At the PET-MAD-S 1.6 (machine-learned potential) level, W₂RuPt (P4/mmm, tetragonal) shows a conventional cell volume (4 atoms) of 59.82 Å³.
At the PET-OMat-S (machine-learned potential) level, Rh₃Mg₂In (P4/mmm, tetragonal) shows a cell volume of 94.96 Å³, a number of formula units Z of 1 and a volume per atom of 15.83 Å³.
At the HSE06+D3 level, CrSe₇F₄₈ (R-3, rhombohedral) shows a volume of the unit cell (hexagonal axes, 168 atoms) of 2446 Å³ and a volume per atom of 14.56 Å³.
According to r²SCAN+rVV10, Ga₂TeS₂ (I4₁md, tetragonal) has a volume of the unit cell of 507.0 Å³, a number of atoms in the cell of 20 and a volume per atom of 25.35 Å³.
According to r2SCAN, Au has a conventional cell volume (4 atoms) of 70.36 Å³.
According to PBEsol, TaW2 (Fmmm) has a volume of the conventional unit cell of 194.9 Å³ and a number of atoms in the cell of 12.
According to r2SCAN, Ga4In2N2Sb3As (P1) has a unit-cell volume of 270.8 Å³ and a number of formula units Z of 1.
According to PET-OMAD-S (machine-learned potential), LaZn (Pm-3m, cubic) has a volume of the unit cell (2 atoms) of 49.72 Å³.
At the HSEsol level, K2NiF4-type Rb₂ZnF₄ shows a volume of the conventional unit cell of 228.5 Å³ and a number of atoms in the cell of 14.
At the PET-OMAD-S (machine-learned potential) level, CaCuZn₂Sn (Fmm2, orthorhombic) shows a unit cell volume of 386.4 Å³ and a number of formula units Z of 4.
At the r²SCANh level, La4Si2O7Te3 (I41/amd) shows a volume of the unit cell (Z = 8) of 2424 Å³ and a volume per atom of 18.94 Å³.
At the rev-vdW-DF2 level, Se (R-3, rhombohedral) shows a unit cell volume (hexagonal axes) of 475.8 Å³, a number of atoms in the cell of 18 and a volume per atom of 26.43 Å³.
At the r2SCAN level, Ir₂ZnSi (Cmcm, orthorhombic) shows a unit cell volume (16 atoms) of 219.2 Å³.
According to r2SCAN, Pd₅Au₄Al₄ (I4/m, tetragonal) has a unit cell volume (26 atoms) of 397.3 Å³ and a volume per atom of 15.28 Å³.
At the r2SCAN level, SrCu₂Sn₂ (P4/nmm, tetragonal) shows a conventional cell volume of 220.9 Å³ and a number of formula units Z of 2.
At the PBEsol level, LaCuAs₂ (P4/nmm, tetragonal) shows a cell volume V (Z = 2) of 160.9 Å³.
According to vdW-DF3-opt2, TlPbSe₂ (Pmmn, orthorhombic) has a conventional cell volume (8 atoms) of 227.2 Å³ and a volume per atom of 28.40 Å³.
At the r2SCAN level, B₇C₂N₇ (Cm, monoclinic) shows a unit cell volume (96 atoms) of 893.8 Å³.
At the PBE+D3(BJ) level, TaMoS4 (Pm) shows a unit cell volume of 106.7 Å³ and a number of formula units Z of 1.
According to PBEsol, KScHf₂O₆ (Amm2, orthorhombic) has a unit cell volume (Z = 2) of 273.4 Å³.
According to r²SCAN+rVV10, Sc₄GeSe₃ (I4/mmm, tetragonal) has a unit cell volume (Z = 2) of 325.0 Å³.
According to PBEsol, Mg₂Zn₄SeS₄Te (Cm, monoclinic) has a conventional cell volume (Z = 2) of 533.4 Å³ and a volume per atom of 22.23 Å³.
According to r²SCAN+U, ScTiOsO₆ (P1, triclinic) has a unit cell volume (18 atoms) of 194.4 Å³.
At the r²SCAN+D4 level, BOF (P2₁, monoclinic) shows a unit cell volume of 68.76 Å³ and a number of formula units Z of 2.